Simulation summary

Calculations on SnGeO2F4 [P21/c] with r2SCAN+rVV10 yield a conventional cell volume of 353.0 Å³ and a number of formula units Z of 4.